crystal  method  remark  mass per unit volume [g/cm3]
melt-quenched amorphous germanium-antimony-tellurium (34 at.% Ge, 31 at.% Sb and 35 at.% Te)  r2SCAN+rVV10  a learned potential made the glass  5.68